First-principles data

According to r²SCAN, Zr₃Pd₃ZnIn₂ (Amm2) has a (ρλ)_max (worst transport axis) of 121 ×10⁻¹⁶ Ω m².
According to r2SCAN+rVV10, In₅Ga₂Bi₂ (Cmce) has a (ρλ)_max (worst transport axis) of 17.7 ×10⁻¹⁶ Ω m².
According to r²SCAN, BaPdCuGa₂ (P4/nmm) has a (ρλ)_max (worst transport axis) of 31.7 ×10⁻¹⁶ Ω m².
At the r²SCAN level, Yb₂YSbO₆ (P2₁/c) shows a (ρλ)_max (worst transport axis) of 423 ×10⁻¹⁶ Ω m².
At the r²SCAN level, YPdP (P6₃/mmc) shows a (ρλ)_max (worst transport axis) of 35.0 ×10⁻¹⁶ Ω m².
According to r²SCAN, NbRhGe (Pnma) has a (ρλ)_max (worst transport axis) of 68.2 ×10⁻¹⁶ Ω m².
According to r²SCAN, BaMg₂Sn₂ (I4/mmm) has a (ρλ)_max (worst transport axis) of 64.1 ×10⁻¹⁶ Ω m².
At the r²SCAN level, LaAlGe (P63/mmc) shows a (ρλ)_max (worst transport axis) of 45.7 ×10⁻¹⁶ Ω m².
According to r²SCAN, ScCu₃Al₂ (P6₃/mmc) has a (ρλ)_max (worst transport axis) of 50.6 ×10⁻¹⁶ Ω m².
According to r²SCAN, Mg₅GaSn (P4/mmm) has a (ρλ)_max (worst transport axis) of 21.9 ×10⁻¹⁶ Ω m².
According to r²SCAN, SrMg2MnN4 (Pmn21) has a (ρλ)_max (worst transport axis) of 729 ×10⁻¹⁶ Ω m² and a spin polarization P of the electric current of 100 %.
At the r²SCAN level, Zr₆CoNi (Amm2) shows a (ρλ)_max (worst transport axis) of 30.6 ×10⁻¹⁶ Ω m².
At the r²SCAN level, Y₈CAs₃S₃ (R3̄m) shows a (ρλ)_max (worst transport axis) of 30.0 ×10⁻¹⁶ Ω m².
According to r2SCAN+rVV10, Pt₂GaSe₃ (P3̄m1) has a (ρλ)_max (worst transport axis) of 47.2 ×10⁻¹⁶ Ω m².
According to r²SCAN, Fe₂NiPt₃ (P4/mmm) has a (ρλ)_max (worst transport axis) of 13.8 ×10⁻¹⁶ Ω m² and a spin polarization P of the electric current of 44 %.
According to r2SCAN+U, Cr5O8 (C2/m) has a (ρλ)_max (worst transport axis) of 81.2 ×10⁻¹⁶ Ω m² and a spin polarization P of the electric current of 100 %.
According to r²SCAN, ZrVMo (Imma) has a (ρλ)_max (worst transport axis) of 14.4 ×10⁻¹⁶ Ω m².
At the r²SCAN level, ScHfCu₂Ge₂ (P3m1) shows a (ρλ)_max (worst transport axis) of 27.7 ×10⁻¹⁶ Ω m².
At the r²SCAN level, Hf₃Rh₂PdGaAl₂ (Amm2) shows a (ρλ)_max (worst transport axis) of 50.5 ×10⁻¹⁶ Ω m².
According to r2SCAN+rVV10, Sr₂AgTe₃ (Cmcm) has a (ρλ)_max (worst transport axis) of 69.3 ×10⁻¹⁶ Ω m².
According to r²SCAN, La₆Au₂CO (P2₁/c) has a (ρλ)_max (worst transport axis) of 32.4 ×10⁻¹⁶ Ω m².
At the r²SCAN level, Mo₂Ni₃Ir₄ (C2/m) shows a (ρλ)_max (worst transport axis) of 11.4 ×10⁻¹⁶ Ω m² and a spin polarization P of the electric current of 2 %.
According to r²SCAN, Ni₉Si₄B₂ (I4̄2m) has a (ρλ)_max (worst transport axis) of 37.3 ×10⁻¹⁶ Ω m².
At the r2SCAN+U+rVV10 level, PbMnO3 (P2/c) shows a (ρλ)_max (worst transport axis) of 497 ×10⁻¹⁶ Ω m² and a spin polarization P of the electric current of 91 %.
At the r²SCAN level, Y₂Ir₄Ga₃Al (P4̄m2) shows a (ρλ)_max (worst transport axis) of 23.1 ×10⁻¹⁶ Ω m².
According to r²SCAN, Ti₂FeCo₃ (R3̄m) has a (ρλ)_max (worst transport axis) of 12.8 ×10⁻¹⁶ Ω m² and a spin polarization P of the electric current of 49 %.
According to r²SCAN, Hf₂Co₃Si₄ (Cmce) has a (ρλ)_max (worst transport axis) of 29.5 ×10⁻¹⁶ Ω m².
According to r²SCAN, Mg₃PdAl₃Sn₂ (P6̄2m) has a (ρλ)_max (worst transport axis) of 32.2 ×10⁻¹⁶ Ω m².
According to r²SCAN, ScFe₁₀Si₂ (Immm) has a (ρλ)_max (worst transport axis) of 17.4 ×10⁻¹⁶ Ω m² and a spin polarization P of the electric current of 54 %.
At the r2SCAN+rVV10 level, Ca4NTe2 (I4/mmm) shows a (ρλ)_max (worst transport axis) of 90.9 ×10⁻¹⁶ Ω m².
According to r²SCAN, LaMg4Ag (P-62m) has a (ρλ)_max (worst transport axis) of 38.1 ×10⁻¹⁶ Ω m².
According to r²SCAN, GdIrGe₂ (Immm) has a (ρλ)_max (worst transport axis) of 55.7 ×10⁻¹⁶ Ω m².